First-principles data

BaCuO$_2$(111) surface in P4/mmm, #123
functional: r²SCAN
surface energy γ: 0.80 J/m²

Zr$_3$Ta$_2$C$_5$(100) surface in C2/m, #12, film thickness 4.7 Å
functional: AM05
remark: doubtful: it includes the strain energy of another functional's geometry
surface energy γ: 4.48 J/m²